Simulation summary

compound & symmetry & method & result \\
\hline
LiAgAl$_{2}$Te$_{4}$ (lithium silver aluminum telluride) & I$\bar{4}$2m & r²SCAN & unit cell volume 482.8 Å³; number of atoms in the cell 16; volume per atom 30.17 Å³ \\
Ta$_{3}$Pd$_{2}$ intermetallic & I4/mmm & r2SCAN+SOC & cell volume V (10 atoms) 166.8 Å³ \\
GeSi3 & Pmn21 & GFN1-xTB (tight binding) & unit-cell volume 180.4 Å³; number of formula units Z 2; volume per atom 22.55 Å³ \\
Be$_{4}$ZnCd$_{3}$Se$_{8}$ (beryllium zinc cadmium selenide) & P1 & r²SCAN & unit cell volume 345.8 Å³; number of formula units Z 1 \\